r²SCAN predicts that the V-Pd-Au compound VPd$_{12}$Au$_3$ in P4/mmm has a D(E$_F$) with spin-orbit interaction of 1.22 per eV per atom.

r²SCAN+rVV10 gives TaOsTe4 in Pmn21 a D(E$_F$) with spin-orbit interaction of 0.38 per eV per atom.

r²SCAN gives Ca$_2$Pd$_4$InSb$_3$ (calcium palladium indium antimonide) in P-4m2 a D(E$_F$) with spin-orbit interaction of 0.47 per eV per atom.

r²SCAN gives Sr$_2$Pt$_8$Ge (strontium platinum germanide) in Amm2 a D(E$_F$) with spin-orbit interaction of 0.50 per eV per atom.

r²SCAN predicts that the Ti-Pt-Cu compound Ti$_2$Pt$_3$Cu$_2$ in C2/m has a D(E$_F$) with spin-orbit interaction of 0.48 per eV per atom and a cohesive energy E$_c$ including the spin-orbit interaction of 5.32 eV/atom.

r²SCAN gives the W-Pd-Pt compound WPd$_7$Pt$_4$ in P-1 a D(E$_F$) with spin-orbit interaction of 0.84 per eV per atom.

r²SCAN predicts that the Ca-Mg-Sn compound CaMgSn$_5$ in Cmmm has a D(E$_F$) with spin-orbit interaction of 0.45 per eV per atom.

r²SCAN predicts that Sr$_2$Ir$_3$PtAs$_4$ (strontium iridium platinum arsenide) in P-4m2 has a D(E$_F$) with spin-orbit interaction of 0.50 per eV per atom.

r²SCAN gives the Sr-Ni-Ir compound SrNiIr in Imma a D(E$_F$) with spin-orbit interaction of 0.59 per eV per atom.

r²SCAN gives the Y-Mg-Cu-Sn compound Y$_3$Mg$_3$CuSn$_2$ in P-62m a D(E$_F$) with spin-orbit interaction of 0.31 per eV per atom.

r²SCAN predicts that YPtZnAl2 in I4mm has a D(E$_F$) with spin-orbit interaction of 0.43 per eV per atom and a cohesive energy E$_c$ including the spin-orbit interaction of 4.42 eV/atom.

r²SCAN gives Sc$_2$Pt$_6$B (scandium platinum boride) in R-3m a D(E$_F$) with spin-orbit interaction of 0.35 per eV per atom and a cohesive energy E$_c$ including the spin-orbit interaction of 5.99 eV/atom.

r²SCAN predicts that La$_4$GeSb in P2$_1$/m has a D(E$_F$) with spin-orbit interaction of 0.69 per eV per atom.

r²SCAN gives VW$_3$Cr$_2$B$_4$ (vanadium tungsten chromium boride) in Amm2 a D(E$_F$) with spin-orbit interaction of 0.45 per eV per atom and a cohesive energy E$_c$ including the spin-orbit interaction of 6.38 eV/atom.

r²SCAN predicts that Y4Rh3Ir in P4/mmm has a D(E$_F$) with spin-orbit interaction of 0.35 per eV per atom and a cohesive energy E$_c$ including the spin-orbit interaction of 5.68 eV/atom.

r²SCAN predicts that YAm$_6$O$_{12}$ (yttrium americium oxide) in R-3 has a D(E$_F$) with spin-orbit interaction of 0.65 per eV per atom.